Computed values

KCuS (Pnma), T/K = 300 by r²SCAN+rVV10 -> median velocity of phonons carrying heat along the best-conducting direction 1.7 km s⁻¹, median τ of heat-carrying phonons along the κ_max direction 5.5 ps
calcium metaniobate (C2/m), T/K = 300 by r²SCAN -> median velocity of phonons carrying heat along the best-conducting direction 2.7 km s⁻¹, median τ of heat-carrying phonons along the κ_max direction 5.2 ps
MgHgS2 (P3m1), at 300 K by r²SCAN -> median vg of heat-carrying phonons along the direction of lowest κ 1.9 km s⁻¹, τ_median of heat carriers along the axis of smallest κ 58 ps
ordered ZrSe1.5S1.5 (Pm), T/K = 300 by r²SCAN+rVV10 -> median velocity of phonons carrying heat along the best-conducting direction 2.2 km s⁻¹, median τ of heat-carrying phonons along the κ_max direction 19 ps
gold(III) phosphate (C2/c), T/K = 600 by r²SCAN -> median vg of heat-carrying phonons along the direction of lowest κ 1.5 km s⁻¹, τ_median of heat carriers along the axis of smallest κ 11 ps
MgMnP4O12 (C2/c), at 300 K by r²SCAN+U -> thermal-conductivity-weighted median phonon group velocity 2.9 km s⁻¹
tetragonal bismuth(III) oxyiodide (P4/nmm), T/K = 300 by r²SCAN+rVV10 -> median velocity of phonons carrying heat along the best-conducting direction 1.5 km s⁻¹, median τ of heat-carrying phonons along the κ_max direction 10 ps
RbSn4S8 (C2/m), T/K = 600 by r²SCAN+rVV10 -> median vg of heat-carrying phonons along the direction of lowest κ 1.1 km s⁻¹, τ_median of heat carriers along the axis of smallest κ 7.7 ps
NdMnSbO (P4/nmm), T/K = 600 by r²SCAN -> median velocity of phonons carrying heat along the best-conducting direction 1.5 km s⁻¹, median τ of heat-carrying phonons along the κ_max direction 4.8 ps
Ca3Cu2O4Br2 (I4/mmm), at 300 K by r²SCAN+rVV10 -> median vg of heat-carrying phonons along the direction of lowest κ 1.8 km s⁻¹, τ_median of heat carriers along the axis of smallest κ 23 ps
Ni3O4 (Cmmm), at 600 K by r²SCAN+U -> median velocity of phonons carrying heat along the best-conducting direction 3.0 km s⁻¹, median τ of heat-carrying phonons along the κ_max direction 3.3 ps
Ba2Bi2O2Se3 (C2/m), T/K = 600 by r²SCAN+rVV10 -> median velocity of phonons carrying heat along the best-conducting direction 1.3 km s⁻¹, median τ of heat-carrying phonons along the κ_max direction 2.4 ps
Lu2CAt2 (P-3m1), T/K = 300 by r²SCAN+rVV10 -> median vg of heat-carrying phonons along the direction of lowest κ 1.3 km s⁻¹, τ_median of heat carriers along the axis of smallest κ 91 ps
SrPd4O8 (R-3m), T/K = 300 by r²SCAN -> median vg of heat-carrying phonons along the direction of lowest κ 1.8 km s⁻¹, τ_median of heat carriers along the axis of smallest κ 21 ps
FePdOTe (P4/nmm), at 300 K by r²SCAN -> median velocity of phonons carrying heat along the best-conducting direction 2.1 km s⁻¹, median τ of heat-carrying phonons along the κ_max direction 2.0 ps
BiGeTe3 (P-31m), T/K = 600 by r²SCAN+rVV10 -> median vg of heat-carrying phonons along the direction of lowest κ 0.83 km s⁻¹, τ_median of heat carriers along the axis of smallest κ 26 ps
CsHoCdTe3 (Cmcm), at 300 K by r²SCAN+rVV10 -> median vg of heat-carrying phonons along the direction of lowest κ 0.69 km s⁻¹, τ_median of heat carriers along the axis of smallest κ 14 ps
platinum digermanide (Pnnm), T/K = 600 by r²SCAN -> median velocity of phonons carrying heat along the best-conducting direction 2.0 km s⁻¹, median τ of heat-carrying phonons along the κ_max direction 13 ps
RbLu(SO4)2 (P2/c), T/K = 300 by r²SCAN -> median vg of heat-carrying phonons along the direction of lowest κ 1.3 km s⁻¹, τ_median of heat carriers along the axis of smallest κ 5.9 ps
SrMg3(CO3)4 (R32), T/K = 600 by r²SCAN -> thermal-conductivity-weighted median phonon group velocity 2.6 km s⁻¹
SrGe2O5 (Cmce), T/K = 600 by r²SCAN -> median vg of heat-carrying phonons along the direction of lowest κ 2.1 km s⁻¹, τ_median of heat carriers along the axis of smallest κ 2.4 ps
LaAuOS (Cmme), T/K = 600 by r²SCAN -> median vg of heat-carrying phonons along the direction of lowest κ 1.7 km s⁻¹, τ_median of heat carriers along the axis of smallest κ 26 ps
graphite (C) (P63/mmc), at 300 K by r²SCAN+rVV10 -> median vg of heat-carrying phonons along the direction of lowest κ 2.2 km s⁻¹, τ_median of heat carriers along the axis of smallest κ 12 ps
sodium manganese(III) oxide (Pmmn), T/K = 300 by r²SCAN+U -> median vg of heat-carrying phonons along the direction of lowest κ 3.1 km s⁻¹, τ_median of heat carriers along the axis of smallest κ 11 ps